formula, space group, functional, result
Y2CoGa4Ge2, I4/mmm, DFT-r2SCAN, magnitude of the Ge quadrupole coupling constant 19.3 MHz; highest zero-field quadrupole resonance frequency of the Ge nuclei 3.22 MHz
orthorhombic Ba₂MnInSe₅, Cmc2₁, r²SCAN+rVV10, magnitude of the In quadrupole coupling constant 80.2 MHz; highest zero-field quadrupole resonance frequency of the In nuclei 12.9 MHz
monoclinic Ba₂PrRuO₆, C2/m, DFT-r2SCAN, magnitude of the Ru quadrupole coupling constant 2.99 MHz; highest zero-field quadrupole resonance frequency of the Ru nuclei 0.884 MHz
trigonal TiGeMoO₆, P3̄1c, r²SCAN+U, magnitude of the Ge quadrupole coupling constant 3.03 MHz; highest zero-field quadrupole resonance frequency of the Ge nuclei 0.504 MHz; molybdenum electric field gradient (V_zz) 15.2 ×10²¹ V/m²; asymmetry parameter of the electric field gradient at Mo 0.01; magnitude of the Mo quadrupole coupling constant 8.07 MHz; highest zero-field quadrupole resonance frequency of the Mo nuclei 2.42 MHz
tetragonal ScZn₂Si, P4/mmm, DFT-r2SCAN, magnitude of the Zn quadrupole coupling constant 7.90 MHz; highest zero-field quadrupole resonance frequency of the Zn nuclei 2.19 MHz; silicon electric field gradient (V_zz) 5.34 ×10²¹ V/m²; asymmetry parameter of the electric field gradient at Si 0.00
monoclinic C₇H₃N₂O₆Rb, C2/c, r²SCAN+rVV10, magnitude of the N quadrupole coupling constant 1.17 MHz; highest zero-field quadrupole resonance frequency of the N nuclei 0.893 MHz